Computed values

ScAuGa (space group P-62m) | DFT (PBEsol) | unit cell volume (9 atoms) 161.1 Å³
Tl2TiF6 (space group P-3m1) | PET-MAD-S 1.6 (machine-learned potential) | unit cell volume (9 atoms) 144.5 Å³